We ran hybrid DFT (HSE06) on NbLuS4 (space group P2/c, No. 13) and found that its lowest optical-branch frequency at the BZ center (negative for an imaginary mode) is 65.21 cm-1.
When NiIn2SnO6 (space group R3) is calculated with r²SCAN+U, the abs(m_spin) on Ni (SOC) is 1.71 μ_B.
We ran DFT-PBE on Ga3CuK2Se6 (space group C2/c, No. 15) and found that its formation energy per atom is -0.81 eV atom⁻¹.
We ran r²SCAN+U on W2Fe3Sr5O15 (space group I4/m, No. 87) and found that its net magnetic moment μ is 0.36 Bohr magnetons per atom.
We ran DFT (r2SCAN) on AlGaPdSr (space group R3m, No. 160) and found that its L* value is 75, its a* value is -1, its b* (CIELAB color) is 18 and its C* value in CIELAB color space is 18.
When PdRhHfMg (space group F-43m, No. 216) is calculated with DFT (r2SCAN), the small-sphere absorption in water over the 400–700 nm range is 22 μm²/μm³ and the small-sphere absorption in water over the 700–1350 nm range is 6.8 μm²/μm³.
When Cr3Nb2Si3 (space group Amm2, No. 38) is calculated with DFT (r2SCAN), the partial DOS of Nb 4d states at E_F per eV and Nb atom is 0.89, the partial DOS of Cr 3d states at E_F per eV and Cr atom is 0.97 and the partial DOS of Si 3p states at E_F per eV and Si atom is 0.13.
When TmNdCs2Se4 (space group P2/m, No. 10) is calculated with r²SCAN+rVV10, the electron effective mass along b is 0.39 m0, the conduction-band effective mass 6° off the bc-plane normal is 0.49 m0 and the electron mass 6° off the c-axis is 0.61 m0.
We ran hybrid DFT (HSE06) on RhCu3 (space group P-6m2) (remark: without LO-TO splitting) and found that its highest Γ-point phonon frequency is 244 cm-1.
When Ba2ThTcO6 (space group Fm-3m) is calculated with DFT (r2SCAN), the main component V_zz of the EFG tensor at Ba is 0.038 ×10²¹ V/m², the EFG asymmetry parameter η at the Ba site is 0.00, the magnitude of the Ba quadrupole coupling constant is 0.217 MHz, the highest Ba NQR frequency is 0.109 MHz, the main component V_zz of the EFG tensor at Th is -0.061 ×10²¹ V/m² and the EFG asymmetry parameter η at the Th site is 0.00.
When MnMg2K3F9 (space group P-3m1, No. 164) is calculated with hybrid DFT (HSE06), the calculated electronic band gap is 5.83 eV.
When Re4MoB3 (space group Cmcm, No. 63) is calculated with DFT (r2SCAN), the mean atomic volume is 11.3 Å3/atom.